Simulation summary

* Ti4VAlTe2 (I4/mcm): r2SCAN meta-GGA unit cell volume (Z = 4) 553.0 Å³
* tetragonal GaSc2N3 (I4/mmm, #139): DFT (PBEsol) conventional cell volume 128.5 Å³, number of atoms in the cell 12, volume per atom 10.71 Å³